According to DFT (PBEsol), rock-salt YSe [Fm-3m] (-1% biaxial strain in the (001) plane) has a basal-plane ρλ of 10.43 10⁻¹⁶ Ω m², an out-of-plane (c-axis) ρλ product of 10.60 10⁻¹⁶ Ω m², an elastic strain energy of 3.635 meV/atom and an average in-plane stress (tensile positive) of -2.597 GPa.
At the r2SCAN meta-GGA level, hcp Ti shows a basal-plane ρλ of 13.09 10⁻¹⁶ Ω m² and an out-of-plane (c-axis) ρλ product of 10.48 10⁻¹⁶ Ω m².
According to r2SCAN meta-GGA, γ-CuTi has a basal-plane ρλ of 9.825 10⁻¹⁶ Ω m² and an out-of-plane (c-axis) ρλ product of 16.26 10⁻¹⁶ Ω m².